Simulation summary

DyHoGeCl2 in P3m1, no. 156 was studied in r2SCAN+rVV10, where its density of states effective mass for electrons equals 0.98 m0, its effective density of states for electrons at T = 300 K equals 2.4e+19 cm^-3, its CB1–CB2 separation equals 2.45 eV, its effective mass of a hole (m*h) equals 0.96 m0, its valence band DOS mass equals 2.3 m0 and its valence-band effective DOS at 300 K equals 8.7e+19 cm^-3. Within DFT-r2SCAN, CuMg30AlO32 in P4/mmm, no. 123 is found to have a density of states effective mass for electrons of 0.37 m0, an effective density of states for electrons at T = 300 K of 5.7e+18 cm^-3, a CB1–CB2 separation of 2.41 eV, a valence band DOS mass of 15 m0, a valence-band effective DOS at 300 K of 1.4e+21 cm^-3 and a VB1–VB2 splitting of 0.08 eV. Within r2SCAN+rVV10, NaAgC5O5·2H2O in Pbcm, no. 57 is found to have a density of states effective mass for electrons of 5.4 m0, an effective density of states for electrons at T = 300 K of 3.1e+20 cm^-3, a CB1–CB2 separation of 0.00 eV, an effective mass of a hole (m*h) of 4.0 m0, a valence band DOS mass of 5.9 m0 and a valence-band effective DOS at 300 K of 3.6e+20 cm^-3. Within DFT-r2SCAN, Ca7CrN6 in Pbcn is found to have a density of states effective mass for electrons of 4.5 m0, an effective density of states for electrons at T = 300 K of 2.4e+20 cm^-3, a gap to the next-higher conduction band in the same spin channel of 0.00 eV, an effective mass of a hole (m*h) of 2.6 m0, a valence band DOS mass of 2.7 m0 and a valence-band effective DOS at 300 K of 1.1e+20 cm^-3. cobalt metavanadate in Amm2, no. 38 was studied in r2SCAN+U, where its density of states effective mass for electrons equals 3.5 m0, its effective density of states for electrons at T = 300 K equals 1.7e+20 cm^-3, its gap to the next-higher conduction band in the same spin channel equals 0.07 eV, its effective mass of a hole (m*h) equals 3.4 m0, its valence band DOS mass equals 3.3 m0 and its valence-band effective DOS at 300 K equals 1.5e+20 cm^-3. La3MoO6 in R-3, no. 148 was studied in r2SCAN+U, where its density of states effective mass for electrons equals 4.2 m0, its effective density of states for electrons at T = 300 K equals 2.1e+20 cm^-3, its gap to the next-higher conduction band in the same spin channel equals 0.01 eV, its effective mass of a hole (m*h) equals 8.9 m0, its valence band DOS mass equals 6.8 m0 and its valence-band effective DOS at 300 K equals 4.4e+20 cm^-3. Within r2SCAN+U, manganese dihydrogen diphosphate in C2/c, no. 15 is found to have a density of states effective mass for electrons of 0.50 m0, an effective density of states for electrons at T = 300 K of 8.9e+18 cm^-3, a gap to the next-higher conduction band in the same spin channel of 0.58 eV, an effective mass of a hole (m*h) of 6.8 m0, a valence band DOS mass of 16 m0 and a valence-band effective DOS at 300 K of 1.5e+21 cm^-3. Within DFT-r2SCAN, Li6Pb2O7 in P-1, no. 2 is found to have a density of states effective mass for electrons of 0.48 m0, an effective density of states for electrons at T = 300 K of 8.5e+18 cm^-3, a CB1–CB2 separation of 2.57 eV, an effective mass of a hole (m*h) of 4.5 m0, a valence band DOS mass of 8.8 m0 and a valence-band effective DOS at 300 K of 6.5e+20 cm^-3.